Crystal & Symmetry & Method & Remark & Result \\
\hline
Hg(PF6)Cl & C2 & r²SCAN+rVV10 shifted to the HSE06 gap & - & threshold energy for direct absorption of 1 per micrometer 3.93 eV; calculated onset energy in excess of the band gap E$_{g}$ 0.28 eV; threshold energy for direct absorption of 10 per micrometer 4.57 eV; α at 589 nm (direct transitions only) 0.00 per μm; maximum theoretical PV efficiency for a 0.5-micrometer-thick absorber (direct absorption only) 0.1 % \\
K2Ac2Ti3O10 & I4/mmm & r²SCAN shifted to the HSE06 gap & - & threshold energy for direct absorption of 1 per micrometer 4.20 eV; calculated onset energy in excess of the band gap E$_{g}$ 0.67 eV; threshold energy for direct absorption of 10 per micrometer 4.66 eV; α at 589 nm (direct transitions only) 0.00 per μm; maximum theoretical PV efficiency for a 0.5-micrometer-thick absorber (direct absorption only) 0.2 % \\
Cs$_{2}$SiSeS$_{2}$ & #12 & r²SCAN+rVV10 shifted to the HSE06 gap & - & threshold energy for direct absorption of 1 per micrometer 4.13 eV; calculated onset energy in excess of the band gap E$_{g}$ 0.36 eV; threshold energy for direct absorption of 10 per micrometer 4.53 eV; α at 589 nm (direct transitions only) 0.00 per μm; maximum theoretical PV efficiency for a 0.5-micrometer-thick absorber (direct absorption only) 0.0 % \\
strontium copper neptunium oxide (Sr$_{2}$CuNpO$_{6}$) & #12 & r²SCAN shifted to the HSE06 gap & - & threshold energy for direct absorption of 1 per micrometer 3.55 eV; calculated onset energy in excess of the band gap E$_{g}$ 0.54 eV; threshold energy for direct absorption of 10 per micrometer 3.84 eV; α at 589 nm (direct transitions only) 0.00 per μm; maximum theoretical PV efficiency for a 0.5-micrometer-thick absorber (direct absorption only) 1.4 % \\
Mg3CoO4 & Cmmm & r²SCAN+U shifted to the HSE06 gap & - & threshold energy for direct absorption of 1 per micrometer 4.64 eV; calculated onset energy in excess of the band gap E$_{g}$ 0.24 eV; α at 589 nm (direct transitions only) 0.00 per μm; maximum theoretical PV efficiency for a 0.5-micrometer-thick absorber (direct absorption only) 0.0 % \\
CsRb2Cl3 & P-3m1 & r²SCAN+rVV10 shifted to the HSE06 gap & - & threshold energy for direct absorption of 1 per micrometer 6.33 eV; calculated onset energy in excess of the band gap E$_{g}$ 0.02 eV; threshold energy for direct absorption of 10 per micrometer 6.98 eV; α at 589 nm (direct transitions only) 0.00 per μm; maximum theoretical PV efficiency for a 0.5-micrometer-thick absorber (direct absorption only) 0.0 % \\
cesium gadolinium scandium sulfide (Cs$_{2}$GdScS$_{4}$) & #164 & r²SCAN+rVV10 shifted to the HSE06 gap & - & threshold energy for direct absorption of 1 per micrometer 3.43 eV; calculated onset energy in excess of the band gap E$_{g}$ 0.56 eV; threshold energy for direct absorption of 10 per micrometer 3.55 eV; α at 589 nm (direct transitions only) 0.00 per μm; maximum theoretical PV efficiency for a 0.5-micrometer-thick absorber (direct absorption only) 1.8 % \\
LiSiON & Pca21 & r²SCAN shifted to the HSE06 gap & - & threshold energy for direct absorption of 1 per micrometer 7.72 eV; calculated onset energy in excess of the band gap E$_{g}$ 0.58 eV; threshold energy for direct absorption of 10 per micrometer 8.14 eV; α at 589 nm (direct transitions only) 0.00 per μm; maximum theoretical PV efficiency for a 0.5-micrometer-thick absorber (direct absorption only) 0.0 % \\
Dy$_{3}$WO$_{6}$(BO$_{3}$) & #173 & r²SCAN shifted to the HSE06 gap & 4f levels left out & threshold energy for direct absorption of 1 per micrometer 5.11 eV; calculated onset energy in excess of the band gap E$_{g}$ 0.23 eV; threshold energy for direct absorption of 10 per micrometer 5.43 eV; α at 589 nm (direct transitions only) 0.00 per μm; maximum theoretical PV efficiency for a 0.5-micrometer-thick absorber (direct absorption only) 0.0 % \\
C$_{12}$H$_{34}$N$_{2}$Nd$_{2}$O$_{26}$P$_{4}$ & #2 & r²SCAN+rVV10 shifted to the HSE06 gap & 4f levels left out & threshold energy for direct absorption of 1 per micrometer 6.14 eV; calculated onset energy in excess of the band gap E$_{g}$ 0.54 eV; threshold energy for direct absorption of 10 per micrometer 6.55 eV; α at 589 nm (direct transitions only) 0.00 per μm; maximum theoretical PV efficiency for a 0.5-micrometer-thick absorber (direct absorption only) 0.0 % \\
Th(AsO$_{4}$)Cl & #12 & r²SCAN shifted to the HSE06 gap & - & threshold energy for direct absorption of 1 per micrometer 6.06 eV; calculated onset energy in excess of the band gap E$_{g}$ 0.39 eV; threshold energy for direct absorption of 10 per micrometer 6.59 eV; α at 589 nm (direct transitions only) 0.00 per μm; maximum theoretical PV efficiency for a 0.5-micrometer-thick absorber (direct absorption only) 0.0 % \\
rubidium titanium chloride (RbTi$_{2}$Cl$_{7}$) & #11 & r²SCAN+U+rVV10 shifted to the HSE06 gap & - & threshold energy for direct absorption of 1 per micrometer 2.78 eV; calculated onset energy in excess of the band gap E$_{g}$ 0.01 eV; threshold energy for direct absorption of 10 per micrometer 4.58 eV; α at 589 nm (direct transitions only) 0.00 per μm; maximum theoretical PV efficiency for a 0.5-micrometer-thick absorber (direct absorption only) 4.0 % \\
C$_{4}$H$_{7}$NO$_{5}$ & #19 & r²SCAN+rVV10 shifted to the HSE06 gap & - & threshold energy for direct absorption of 1 per micrometer 6.27 eV; calculated onset energy in excess of the band gap E$_{g}$ 0.07 eV; threshold energy for direct absorption of 10 per micrometer 7.05 eV; α at 589 nm (direct transitions only) 0.00 per μm; maximum theoretical PV efficiency for a 0.5-micrometer-thick absorber (direct absorption only) 0.0 % \\
Cs$_{5}$NbS$_{4}$Br$_{2}$ & #38 & r²SCAN+rVV10 shifted to the HSE06 gap & - & threshold energy for direct absorption of 1 per micrometer 3.70 eV; calculated onset energy in excess of the band gap E$_{g}$ 0.08 eV; threshold energy for direct absorption of 10 per micrometer 3.77 eV; α at 589 nm (direct transitions only) 0.00 per μm; maximum theoretical PV efficiency for a 0.5-micrometer-thick absorber (direct absorption only) 0.6 % \\
strontium bismuth oxide (Sr$_{6}$Bi$_{2}$O$_{11}$) & #1 & r²SCAN shifted to the HSE06 gap & - & threshold energy for direct absorption of 1 per micrometer 3.41 eV; calculated onset energy in excess of the band gap E$_{g}$ 0.33 eV; threshold energy for direct absorption of 10 per micrometer 3.70 eV; α at 589 nm (direct transitions only) 0.00 per μm; maximum theoretical PV efficiency for a 0.5-micrometer-thick absorber (direct absorption only) 1.7 % \\
rubidium lithium gallium bromide (RbLiGa$_{2}$Br$_{8}$) & #148 & r²SCAN+rVV10 shifted to the HSE06 gap & - & threshold energy for direct absorption of 1 per micrometer 4.80 eV; calculated onset energy in excess of the band gap E$_{g}$ 0.01 eV; threshold energy for direct absorption of 10 per micrometer 5.17 eV; α at 589 nm (direct transitions only) 0.00 per μm; maximum theoretical PV efficiency for a 0.5-micrometer-thick absorber (direct absorption only) 0.0 % \\
cesium thallium zinc chloride (CsTl$_{2}$ZnCl$_{5}$) & #140 & r²SCAN+rVV10 shifted to the HSE06 gap & - & threshold energy for direct absorption of 1 per micrometer 4.50 eV; calculated onset energy in excess of the band gap E$_{g}$ 0.12 eV; threshold energy for direct absorption of 10 per micrometer 5.01 eV; α at 589 nm (direct transitions only) 0.00 per μm; maximum theoretical PV efficiency for a 0.5-micrometer-thick absorber (direct absorption only) 0.0 % \\
strontium cerium indium bromide (SrCeInBr$_{6}$) & #163 & r²SCAN+U shifted to the HSE06 gap & - & threshold energy for direct absorption of 1 per micrometer 4.49 eV; calculated onset energy in excess of the band gap E$_{g}$ 0.58 eV; threshold energy for direct absorption of 10 per micrometer 5.74 eV; α at 589 nm (direct transitions only) 0.00 per μm; maximum theoretical PV efficiency for a 0.5-micrometer-thick absorber (direct absorption only) 0.0 % \\
C$_{16}$H$_{12}$Cl$_{2}$N$_{2}$S$_{3}$ & #15 & r²SCAN+rVV10 shifted to the HSE06 gap & - & threshold energy for direct absorption of 1 per micrometer 3.81 eV; calculated onset energy in excess of the band gap E$_{g}$ 0.06 eV; threshold energy for direct absorption of 10 per micrometer 3.85 eV; α at 589 nm (direct transitions only) 0.00 per μm; maximum theoretical PV efficiency for a 0.5-micrometer-thick absorber (direct absorption only) 0.2 % \\
Na2PO3F & P212121 & r²SCAN shifted to the HSE06 gap & - & threshold energy for direct absorption of 1 per micrometer 7.47 eV; calculated onset energy in excess of the band gap E$_{g}$ 0.90 eV; threshold energy for direct absorption of 10 per micrometer 8.57 eV; α at 589 nm (direct transitions only) 0.00 per μm; maximum theoretical PV efficiency for a 0.5-micrometer-thick absorber (direct absorption only) 0.0 % \\
strontium plutonium oxide (Sr$_{2}$PuO$_{5}$) & #15 & r²SCAN shifted to the HSE06 gap & - & threshold energy for direct absorption of 1 per micrometer 3.07 eV; calculated onset energy in excess of the band gap E$_{g}$ 0.29 eV; threshold energy for direct absorption of 10 per micrometer 4.18 eV; α at 589 nm (direct transitions only) 0.00 per μm; maximum theoretical PV efficiency for a 0.5-micrometer-thick absorber (direct absorption only) 3.7 % \\
MgAl$_{2}$O$_{4}$ (magnesium aluminum oxide) & #160 & r²SCAN shifted to the HSE06 gap & - & threshold energy for direct absorption of 1 per micrometer 6.54 eV; calculated onset energy in excess of the band gap E$_{g}$ 0.04 eV; threshold energy for direct absorption of 10 per micrometer 7.59 eV; α at 589 nm (direct transitions only) 0.00 per μm; maximum theoretical PV efficiency for a 0.5-micrometer-thick absorber (direct absorption only) 0.0 % \\
Be(NH$_{3}$)$_{2}$F$_{2}$ & #14 & r²SCAN+rVV10 shifted to the HSE06 gap & - & threshold energy for direct absorption of 1 per micrometer 8.21 eV; calculated onset energy in excess of the band gap E$_{g}$ 0.06 eV; threshold energy for direct absorption of 10 per micrometer 9.26 eV; α at 589 nm (direct transitions only) 0.00 per μm; maximum theoretical PV efficiency for a 0.5-micrometer-thick absorber (direct absorption only) 0.0 % \\
kusachiite (copper bismuthate) & - & r²SCAN shifted to the HSE06 gap & - & threshold energy for direct absorption of 1 per micrometer 3.35 eV; calculated onset energy in excess of the band gap E$_{g}$ 0.25 eV; threshold energy for direct absorption of 10 per micrometer 3.39 eV; α at 589 nm (direct transitions only) 0.00 per μm; maximum theoretical PV efficiency for a 0.5-micrometer-thick absorber (direct absorption only) 1.7 % \\
lithium silver titanium fluoride (Li$_{2}$AgTiF$_{8}$) & #65 & r²SCAN shifted to the HSE06 gap & - & threshold energy for direct absorption of 1 per micrometer 3.04 eV; calculated onset energy in excess of the band gap E$_{g}$ 0.03 eV; threshold energy for direct absorption of 10 per micrometer 3.04 eV; α at 589 nm (direct transitions only) 0.00 per μm; maximum theoretical PV efficiency for a 0.5-micrometer-thick absorber (direct absorption only) 2.2 % \\
potassium yttrium niobium oxide (KY$_{2}$NbO$_{6}$) & #12 & r²SCAN shifted to the HSE06 gap & - & threshold energy for direct absorption of 1 per micrometer 5.60 eV; calculated onset energy in excess of the band gap E$_{g}$ 0.25 eV; threshold energy for direct absorption of 10 per micrometer 5.83 eV; α at 589 nm (direct transitions only) 0.00 per μm; maximum theoretical PV efficiency for a 0.5-micrometer-thick absorber (direct absorption only) 0.0 % \\
C$_{28}$H$_{28}$O$_{2}$P$_{2}$ & #2 & r²SCAN+rVV10 shifted to the HSE06 gap & - & threshold energy for direct absorption of 1 per micrometer 5.07 eV; calculated onset energy in excess of the band gap E$_{g}$ 0.01 eV; threshold energy for direct absorption of 10 per micrometer 5.21 eV; α at 589 nm (direct transitions only) 0.00 per μm; maximum theoretical PV efficiency for a 0.5-micrometer-thick absorber (direct absorption only) 0.0 % \\
RbCuCdO2 & P2/c & r²SCAN shifted to the HSE06 gap & - & threshold energy for direct absorption of 1 per micrometer 3.25 eV; calculated onset energy in excess of the band gap E$_{g}$ 0.49 eV; threshold energy for direct absorption of 10 per micrometer 4.34 eV; α at 589 nm (direct transitions only) 0.00 per μm; maximum theoretical PV efficiency for a 0.5-micrometer-thick absorber (direct absorption only) 2.4 % \\
KPrP$_{4}$O$_{12}$ & #4 & r²SCAN shifted to the HSE06 gap & 4f levels left out & threshold energy for direct absorption of 1 per micrometer 7.85 eV; calculated onset energy in excess of the band gap E$_{g}$ 0.46 eV; threshold energy for direct absorption of 10 per micrometer 8.59 eV; α at 589 nm (direct transitions only) 0.00 per μm; maximum theoretical PV efficiency for a 0.5-micrometer-thick absorber (direct absorption only) 0.0 % \\
rubidium calcium chloride (Rb$_{3}$Ca$_{2}$Cl$_{7}$) & #139 & r²SCAN+rVV10 shifted to the HSE06 gap & - & threshold energy for direct absorption of 1 per micrometer 6.53 eV; calculated onset energy in excess of the band gap E$_{g}$ 0.21 eV; threshold energy for direct absorption of 10 per micrometer 7.31 eV; α at 589 nm (direct transitions only) 0.00 per μm; maximum theoretical PV efficiency for a 0.5-micrometer-thick absorber (direct absorption only) 0.0 % \\
PtP$_{2}$O$_{7}$ (platinum(IV) pyrophosphate) & #2 & r²SCAN shifted to the HSE06 gap & - & threshold energy for direct absorption of 1 per micrometer 3.65 eV; calculated onset energy in excess of the band gap E$_{g}$ 0.31 eV; threshold energy for direct absorption of 10 per micrometer 4.20 eV; α at 589 nm (direct transitions only) 0.00 per μm; maximum theoretical PV efficiency for a 0.5-micrometer-thick absorber (direct absorption only) 0.7 % \\
lithium calcium chromium fluoride (LiCaCrF$_{6}$) & #149 & r²SCAN+U shifted to the HSE06 gap & - & threshold energy for direct absorption of 1 per micrometer 6.14 eV; calculated onset energy in excess of the band gap E$_{g}$ 0.16 eV; threshold energy for direct absorption of 10 per micrometer 8.54 eV; α at 589 nm (direct transitions only) 0.00 per μm; maximum theoretical PV efficiency for a 0.5-micrometer-thick absorber (direct absorption only) 0.0 % \\